r²SCAN+rVV10 predicts that MoCu2 (space group C2/c, no. 15) has a cell volume V of 154.4 Å³ and a number of atoms in the cell of 12.